Calculated properties

LiNb3O8 (lithium triniobate) (space group P-42_1m) by r2SCAN => unit-cell volume (Z = 2) 276.0 Å³
SrMo2O5 (space group Cm) by r2SCAN => unit cell volume (Z = 8) 766.1 Å³
V2Sn3S2Se8 (space group P3m1) by rev-vdW-DF2 => cell volume (15 atoms) 348.3 Å³
MgIrZn2 (space group I4/mmm) by r2SCAN => unit cell volume (Z = 2) 114.3 Å³
CoNb2O6 (cobalt niobate) (space group P4_2/mnm) by CHGNet 0.3.0 (machine-learned potential) => volume of the conventional unit cell 214.7 Å³, number of atoms in the cell 18, volume per atom 11.93 Å³
ThSb (space group Pm-3m) by r2SCAN => volume of the conventional unit cell 57.70 Å³, number of formula units Z 1
TlCaTmBr6 (space group P-31c) by r²SCAN+rVV10 => unit cell volume (Z = 2) 633.2 Å³
Hg2PoTe (space group I-42d) by r²SCAN+rVV10 => cell volume V 581.3 Å³, number of atoms in the cell 16, volume per atom 36.33 Å³
Cs6OCl4 (space group R-3c) by SevenNet-0 (machine-learned potential) => unit-cell volume (hexagonal axes) 2710 Å³, number of formula units Z 6, volume per atom 41.07 Å³
C16H20Cl2N4O4 (space group C2) by r²SCAN+rVV10 => cell volume V 878.6 Å³, number of formula units Z 2
shandite-type Ni3In2Se2 by PBEsol => unit cell volume (hexagonal axes, Z = 3) 348.6 Å³, volume per atom 16.60 Å³
LaIn2Al (space group P4/mmm) by r2SCAN => unit cell volume (4 atoms) 101.7 Å³